[revPBE] γ-TiAl [P4/mmm], +3% biaxial strain in the (001) plane: lowest Γ-point phonon frequency excluding acoustic modes (imaginary reported as negative) = 264.0 1/cm
[PBEsol] tetragonal GaAl₂As₃ [I-4m2]: lowest Γ-point phonon frequency excluding acoustic modes (imaginary reported as negative) = 78.08 1/cm, average lattice thermal conductivity at 300 K = 35.68 W/(m·K), lattice contribution to the thermal conductivity normal to the c axis at 300 K = 39.50 W/(m·K), average κ_L at 300 K (isotopically pure) = 36.01 W/(m·K)
[GFN1-xTB (tight binding)] tetragonal CSi₃ [P-4m2], under an applied pressure of 9 GPa: lowest Γ-point phonon frequency excluding acoustic modes (imaginary reported as negative) = 162.8 1/cm
[PBEsol] HfTiCN [P4/mmm]: lowest Γ-point phonon frequency excluding acoustic modes (imaginary reported as negative) = 226.8 1/cm, phonon-limited in-plane resistivity ρ_ab at 300 K = 14.72 μΩ-cm, phonon-limited resistivity along the c axis at 300 K = 14.89 μΩ-cm, e-ph coupling constant = 0.486, electron MFP at 300 K = 7.371 nm
[PET-MAD-S 1.6 (machine-learned potential)] HfAl2 [P6/mmm]: lowest Γ-point phonon frequency excluding acoustic modes (imaginary reported as negative) = 149.4 1/cm
[PBE] monoclinic Cu₂InAlO₄ [C2/m]: lowest Γ-point phonon frequency excluding acoustic modes (imaginary reported as negative) = 104.2 1/cm
[PBEsol] hexagonal TiNb₂C [P6₃/mmc]: lowest Γ-point phonon frequency excluding acoustic modes (imaginary reported as negative) = -73.29 1/cm
[PBEsol] hexagonal TaMoC₂ [P-6m2]: lowest Γ-point phonon frequency excluding acoustic modes (imaginary reported as negative) = 160.6 1/cm, phonon-limited in-plane resistivity ρ_ab at 300 K = 23.83 μΩ-cm, phonon-limited resistivity along the c axis at 300 K = 62.37 μΩ-cm, e-ph coupling constant = 0.602, electron MFP at 300 K = 3.837 nm
[EAM (force field)] tetragonal TaW₂ [I4/mmm]: lowest Γ-point phonon frequency excluding acoustic modes (imaginary reported as negative) = 145.0 1/cm
[PBEsol] trigonal MgCdZnS₃ [P3m1]: lowest Γ-point phonon frequency excluding acoustic modes (imaginary reported as negative) = 43.40 1/cm, average ε_∞ = 5.413, average lattice thermal conductivity at 300 K = 8.804 W/(m·K), lattice contribution to the thermal conductivity normal to the c axis at 300 K = 9.948 W/(m·K), lattice thermal conductivity κ_L along c at 300 K = 6.514 W/(m·K), average κ_L at 300 K (isotopically pure) = 9.136 W/(m·K)
[PBE] delta′-NbN [P6₃/mmc], +1% (0001) biaxial strain: lowest Γ-point phonon frequency excluding acoustic modes (imaginary reported as negative) = 158.5 1/cm
[PET-OMAD-S (machine-learned potential)] tetragonal In₂AlSbAs₂ [I-4m2]: lowest Γ-point phonon frequency excluding acoustic modes (imaginary reported as negative) = 41.19 1/cm
[PBEsol] rhombohedral B₆P [R-3m]: lowest Γ-point phonon frequency excluding acoustic modes (imaginary reported as negative) = 323.9 1/cm, average lattice thermal conductivity at 300 K = 195.2 W/(m·K), lattice contribution to the thermal conductivity normal to the c axis at 300 K = 203.3 W/(m·K), lattice thermal conductivity κ_L along c at 300 K = 179.1 W/(m·K), average κ_L at 300 K (isotopically pure) = 219.0 W/(m·K); vs measured: thermal conductivity 38 W/(m K) (boron carbide type, polycrystal, 300 K), thermal conductivity 0.38 W/(cm K), or 38 W/(m K) (rhombohedral)
[PBEsol] tetragonal K₂PtBr₄ [P4/mmm], -2% (001) biaxial strain: lowest Γ-point phonon frequency excluding acoustic modes (imaginary reported as negative) = 50.03 1/cm
[PBEsol] tetragonal KLiTe [P4/nmm]: lowest Γ-point phonon frequency excluding acoustic modes (imaginary reported as negative) = 68.41 1/cm, average lattice thermal conductivity at 300 K = 2.338 W/(m·K), lattice contribution to the thermal conductivity normal to the c axis at 300 K = 2.801 W/(m·K), lattice thermal conductivity κ_L along c at 300 K = 1.411 W/(m·K), average κ_L at 300 K (isotopically pure) = 2.432 W/(m·K)
[PBEsol] Pb2CdSTe2 [P-3m1]: lowest Γ-point phonon frequency excluding acoustic modes (imaginary reported as negative) = 48.49 1/cm, average lattice thermal conductivity at 300 K = 1.004 W/(m·K), lattice contribution to the thermal conductivity normal to the c axis at 300 K = 0.998 W/(m·K), lattice thermal conductivity κ_L along c at 300 K = 1.016 W/(m·K), average κ_L at 300 K (isotopically pure) = 1.005 W/(m·K)